| formula | symmetry | functional | remark | result |
|---|---|---|---|---|
| rocksalt SrPo | - | MS2 | - | unit cell volume (Z = 4) 318.2 Å³; volume per atom 39.78 Å³ |
| rhombohedral Pb₂SeTe | R-3m | DFT (PBEsol) | - | unit cell volume (hexagonal axes) 369.6 Å³; number of formula units Z 3; volume per atom 30.80 Å³ |
| alpha-CsCl | Pm-3m | r2SCAN meta-GGA | - | unit cell volume 70.91 Å³; number of atoms in the cell 2; volume per atom 35.46 Å³ |
| rhombohedral PbCaTi₂O₆ | R3m | DFT (PBEsol) | - | unit cell volume (hexagonal axes, 30 atoms) 357.4 Å³; volume per atom 11.91 Å³ |
| Br | Cmce | rev-vdW-DF2 | - | unit cell volume (8 atoms) 246.3 Å³ |
| MgTaCu4 | F-43m | SevenNet-l3i5 (machine-learned potential) | - | unit cell volume 331.5 Å³; number of atoms in the cell 24 |
| Hf2ZrTiN4 | P4mm | HISS | - | unit cell volume (8 atoms) 88.89 Å³; volume per atom 11.11 Å³ |
| monoclinic PbCd₂Te₃ | C2/c | r2SCAN meta-GGA | - | unit cell volume 725.9 Å³; number of atoms in the cell 24; volume per atom 30.25 Å³ |
| Cs2VOF5 | I4mm | DFT (PBEsol) | - | unit cell volume 356.8 Å³; number of atoms in the cell 18; volume per atom 19.82 Å³ |
| La3YSe6 | Ia-3 | r2SCAN meta-GGA | - | unit cell volume (Z = 8) 2621 Å³ |
| IrWO4 | I41md | DFT (PBEsol) | - | unit cell volume 265.2 Å³; number of atoms in the cell 24 |
| rhombohedral YSc₂In₂N₅ | R3m | DFT (PBE) | - | unit cell volume (hexagonal axes, Z = 3) 383.0 Å³ |
| Tm2S3 | Ia-3 | r2SCAN+D3 | - | unit cell volume 1921 Å³; number of atoms in the cell 80 |
| Ruddlesden-Popper Eu₃Ti₂O₇ | - | r2SCAN meta-GGA | - | unit cell volume (Z = 2) 304.3 Å³ |
| monoclinic Al₂Ga₂N₃P | Cm | r2SCAN meta-GGA | - | unit cell volume 206.5 Å³; number of formula units Z 2 |
| tetragonal Pt₃Cu | P4/mmm | DFT (PBEsol) | - | unit cell volume 56.62 Å³; number of formula units Z 1 |
| orthorhombic SrPtO₃ | Imma | r2SCAN+D3(BJ)-ATM | - | unit cell volume 248.7 Å³; number of atoms in the cell 20 |
| cubic CaAg | Pm-3m | HSE06 hybrid DFT | - | unit cell volume 52.76 Å³; number of formula units Z 1 |
| body-centered cubic Au | - | DFT (PBE) | - | unit cell volume (2 atoms) 35.89 Å³; volume per atom 17.95 Å³ |
| HgF2 | Fm-3m | DFT (PBE) | - | unit cell volume 180.5 Å³; number of formula units Z 4; volume per atom 15.04 Å³ |
| VIr | Pm-3m | HISS | - | unit cell volume (2 atoms) 28.70 Å³ |
| ST12 Ge | - | rev-vdW-DF2 | - | unit cell volume 256.4 Å³; number of atoms in the cell 12; volume per atom 21.36 Å³ |
| cubic NaBaIrH₆ | F-43m | r2SCAN meta-GGA | - | unit cell volume 472.7 Å³; number of formula units Z 4; volume per atom 13.13 Å³ |
| monoclinic NaLiRu₂O₆ | C2 | MACE-MPA-0 (machine-learned potential) | doubtful: it relaxed to a cell whose proportions differ from the given one's by over 8% | unit cell volume 258.2 Å³; number of formula units Z 2 |
| orthorhombic RbBi₃S₅ | Pnma | r2SCAN+rVV10 | - | unit cell volume 1008 Å³; number of atoms in the cell 36 |
| Dy2GeBr2 | P-3m1 | r2SCAN+rVV10 | - | unit cell volume (5 atoms) 142.4 Å³ |
| Cs2IrCl6 | Fm-3m | r2SCAN+rVV10 | - | unit cell volume 1034 Å³; number of atoms in the cell 36 |
| trigonal NbTeSe | P-3m1 | HSE06+D3(BJ) | - | unit cell volume 264.7 Å³; number of atoms in the cell 12 |
| monoclinic Pb₃S₂Se | P2₁/m | DFT (PBEsol) | - | unit cell volume (12 atoms) 319.2 Å³ |
| tetragonal HfGeO₄ | P-42₁m | AM05 | - | unit cell volume 133.0 Å³; number of atoms in the cell 12 |
| monoclinic Al₂Si₂O₇ | C2/c | MACE-MPA-0 (machine-learned potential) | - | unit cell volume 478.8 Å³; number of formula units Z 4 |
| ilmenite-type MgTiO₃ | - | DFT-LDA | - | unit cell volume (hexagonal axes, Z = 6) 299.9 Å³ |